1. monoclinic Na$_3$LiNp$_2$N$_6$ (space group C2/m, No. 12): r2SCAN shifted to the HSE06 gap + SOC theoretical absorption threshold measured from the band-gap energy 0.10 eV, direct-transition absorption onset at α = 10 × 10⁴ cm⁻¹ 1.96 eV, direct absorption coefficient at 589 nm 18 per μm, ideal PCE at 0.5 μm absorber thickness (direct transitions only) 23.8 %
2. Cs8Ta6O19 (space group I4/m): DFT (r2SCAN) shear modulus G 8.4 GPa, Young's modulus E 22.9 GPa, Poisson's ratio ν 0.36, ρ$_{calc}$ 5.87 g/cm^3, hydrostatic bulk modulus 25.3 GPa, universal anisotropic index 0.59
3. (Ba$_x$Sr$_{1-x}$)$_2$SiO$_4$ (x = 0.75) (space group Pnma, No. 62), chemically disordered alloy: hybrid DFT (HSE06) theoretical energy gap including spin-orbit interaction 6.34 eV, theoretical band gap bowing parameter 0.17 eV
4. hexagonal Zn$_3$Al (space group P$\bar{6}$m2, No. 187): hybrid DFT (HSE06) theoretical E$_g$ 0.00 eV
5. tetragonal Sr$_3$GeO$_5$ (space group P4/ncc, No. 130), La substituting for Sr (La$_{Sr}$), site 4c at 0.25 0.25 0.01, in the growth that favours it most: r2SCAN with HSE06 band edges defect formation energy E^f for a mid-gap Fermi level -0.22 eV
6. Cs5CuSbAs (space group R3m): DFT (LDA) energy relative to the composition-weighted average of Cs$_5$CuSb$_2$ and Cs$_5$CuAs$_2$ in their R$\bar{3}$m forms 0.655 meV per atom, harmonic average of the effective mass of holes over crystal directions 0.801 m₀, ω$_{max}$(Γ) of the simulation cell 272.7 cm⁻¹
7. Na2ScInS4 (space group P2/m): hybrid DFT (HSE06) theoretical E$_g$ 2.33 eV
8. fcc Pr (space group Fm-3m): DFT (r2SCAN) bulk elastic modulus 32 GPa [lab value: Pr (P63/mmc): bulk modulus = 30.6 GPa (298 K, isothermal)]
9. triclinic BiMnIn$_2$S$_6$ (space group P$\bar{1}$, No. 2): DFT (r2SCAN) average phonon frequency 181 cm⁻¹, Θ$_D$ from the first moment of the phonon DOS 347 K, width of the largest phonon bandgap 10 cm⁻¹, energy of zero-point lattice vibrations 33.6 meV per atom, specific heat at constant volume at 298 K 0.336 J g⁻¹ K⁻¹
10. tetragonal Mg$_2$Co$_2$P (space group P4/mbm, No. 127): DFT (r2SCAN) plasma frequency 2.16 eV, v$_F$,rms 3.29 ×10⁵ m/s, ρλ 37.7 ×10⁻¹⁶ Ω m², lowest plasma frequency ω$_p$ 2.02 eV, largest intraband plasma frequency 2.23 eV, ρλ along the most favorable axis 33.8 ×10⁻¹⁶ Ω m²
11. orthorhombic Cs$_4$Au$_4$Se$_2$TeS (space group Imm2, No. 44): DFT-PBEsol (remark: without LO-TO splitting) highest Γ-point phonon frequency 328 cm⁻¹
12. monoclinic Cd$_2$SbP$_2$I (space group C2/c, No. 15): r2SCAN+rVV10 shifted to the HSE06 gap theoretical absorption threshold measured from the band-gap energy 0.36 eV, direct-transition absorption onset at α = 10 × 10⁴ cm⁻¹ 2.50 eV, direct absorption coefficient at 589 nm 0.00 per μm, ideal PCE at 0.5 μm absorber thickness (direct transitions only) 12.8 %
13. orthorhombic Ta$_2$Ni$_2$Ga (space group Cmmm, No. 65): DFT (r2SCAN) formation energy per atom -0.28 eV atom⁻¹
14. triclinic RuMo$_2$Se$_4$ (space group P$\bar{1}$, No. 2), valence-band holes: r2SCAN + SOC (remark: The undoped crystal's own electrons and holes change the coefficient by 10 μV/K or more up to 10¹⁸ per cm³ at 600 K and up to 10¹⁹ at 900 K, and the second set's often at heavier doping and lower temperature too. Those values, of which some even have their sign reversed, hang on the gap, and on giving electrons and holes the same relaxation time. r2SCAN usually makes a gap too narrow. HSE06 gives these bands a gap of 0.85 eV) maximum power factor divided by relaxation time at room temperature with a Seebeck coefficient magnitude of at least 100 μV/K 4.3 ×10¹⁰ W/(m K² s)
15. rhombohedral Ta$_2$Nb$_3$Ru$_3$ (space group R3m, No. 160): DFT (r2SCAN) interband imaginary permittivity ε″ at 3 eV 25, interband imaginary permittivity ε″ at 5 eV 16
16. tetragonal ScTaGe (space group P4/nmm, No. 129), (100) facet, outermost layer ScTaGe, subsurface ScTaGe: DFT (r2SCAN) tensile surface stress τ averaged over in-plane directions 1.8 N/m
17. Th7Pb (space group Fm-3m): DFT (r2SCAN) volume per atom 31.2 Å^3/atom
18. Pd (space group Fm-3m), +3.6% uniaxial strain along [110]: DFT-PBEsol electrical resistivity at 300 K 8.0 μΩ cm [lab value: unstrained Pd (Fm-3m): resistivity = 11 μΩ cm (293 K)]
19. tetragonal TaNbRu (space group I4mm, No. 107): DFT (r2SCAN) lowest optical-branch frequency at the BZ center (negative for an imaginary mode) 138.9 cm⁻¹
20. C5HBrClN3S (space group P21/c): r2SCAN+rVV10 zz component of the Cl electric-field-gradient tensor in its principal axis system 34.6 ×10²¹ V/m², EFG asymmetry parameter η at the Cl site 0.18, abs(C$_Q$) for Cl 68.4 MHz, maximum chlorine nuclear quadrupole resonance (NQR) frequency 34.4 MHz
21. tetragonal ScZr$_3$Sn$_2$ (space group P$\bar{4}$m2, No. 115): DFT (r2SCAN) DOS at E$_F$ 0.50 per eV per atom
22. tetragonal Yb$_2$GaPO$_6$ (space group I4/m, No. 87): DFT (r2SCAN) energy above the convex hull 365 meV per atom, cohesive energy 5.27 eV atom⁻¹, ρ$_{calc}$ 8.87 g/cm^3, SOC-corrected formation energy -2.529 eV atom⁻¹
23. monoclinic Li$_2$YAlSeS$_3$ (space group Pm, No. 6): AM05 average electron effective mass 0.44 m₀
24. orthorhombic Na$_2$AuSb (space group Cmcm, No. 63), Sn substituting for Sb (Sn$_{Sb}$): hybrid DFT (HSE06) (0/1−) CTL above the VBM 0.40 eV, (0/1−) CTL below the CBM 0.26 eV